DFT results

hexagonal Ir₂Sn₃ (P6₃/mmc), Mössbauer hyperfine parameters of 193Ir by DFT-r2SCAN => Ir isomer shift relative to Ir metal -0.09 mm/s
Sc3Ni8Ir (R3m), 193Ir Mössbauer spectrum by DFT-r2SCAN => Ir isomer shift relative to Ir metal 0.30 mm/s
monoclinic Zr₂IrAs (P2₁/m), Mössbauer hyperfine parameters of 193Ir by DFT-r2SCAN => Ir isomer shift relative to Ir metal 2.07 mm/s
Co2Ni6Ir (C2/m), 193Ir Mössbauer spectrum by DFT-r2SCAN => Ir isomer shift relative to Ir metal 0.95 mm/s
Zr3IrPdAuZn3 (P-6), 193Ir Mössbauer spectrum by DFT-r2SCAN => Ir isomer shift relative to Ir metal 2.08 mm/s
RuIr2 (I4/mmm), 193Ir Mössbauer spectrum by DFT-r2SCAN => Ir isomer shift relative to Ir metal 0.43 mm/s
La2IrGa3 (Cm), 193Ir Mössbauer spectrum by DFT-r2SCAN => Ir isomer shift relative to Ir metal 0.86 mm/s
monoclinic Ba₆IrS₂I₃ (C2/m), Mössbauer hyperfine parameters of 193Ir by r²SCAN+rVV10 => Ir isomer shift relative to Ir metal 2.97 mm/s
orthorhombic Co₂Ni₃Ir (Cmmm), Mössbauer hyperfine parameters of 193Ir by DFT-r2SCAN => Ir isomer shift relative to Ir metal 0.77 mm/s
tetragonal MgHf₂Ir₂ (P4/mbm), Mössbauer hyperfine parameters of 193Ir by DFT-r2SCAN => Ir isomer shift relative to Ir metal 1.55 mm/s
TiIrCuSn (F-43m), 193Ir Mössbauer spectrum by DFT-r2SCAN => Ir isomer shift relative to Ir metal 0.40 mm/s, Ir quadrupole splitting 0.00 mm/s
trigonal Sc₃Ru₂Ir (P3̄m1), Mössbauer hyperfine parameters of 193Ir by DFT-r2SCAN => Ir isomer shift relative to Ir metal 1.38 mm/s